Simulation summary

compound	space group	theory	result
cadmium metatitanate	I4/mcm	PBEsol	volume of the unit cell 220.5 Å³; number of formula units Z 4; volume per atom 11.02 Å³
InPd$_7$	I4/mmm	MACE-MPA-0 (machine-learned potential)	volume of the unit cell 256.2 Å³; number of formula units Z 2
Al$_2$AgBa	R$\bar{3}$m	r2SCAN-L	volume of the unit cell (hexagonal axes, Z = 3) 323.1 Å³
Fe$_2$La$_2$BaO$_7$	P4$_2$/mnm	r2SCAN+U	volume of the unit cell (Z = 4) 648.0 Å³
LaAuS	Pnma	r2SCAN+rVV10	volume of the unit cell 305.6 Å³; number of atoms in the cell 12; volume per atom 25.47 Å³
Cu$_4$PtSc	F$\bar{4}$3m	r2SCAN	volume of the unit cell (24 atoms) 319.7 Å³
Mn$_2$BaCs$_3$F$_9$	P$\bar{3}$m1	r2SCAN+U	volume of the unit cell (15 atoms) 282.3 Å³
Ca3N2	P-3m1	r2SCAN	volume of the unit cell 85.65 Å³; number of formula units Z 1